Within r2SCAN+rVV10, the (1 1 0) face of zinc-blende indium phosphide (space group #216) (terminated by InP over InP) is found to have an outer atoms move out from slab middle (In) of -0.44 Å and an outer atoms move out from slab middle (P) of 0.23 Å.
Within r²SCAN, the (1 0 0) face of β-copper gallium oxide (terminated by O over Ga, O and Cu) is found to have an outer atoms move out from slab middle (O) of 0.16 Å.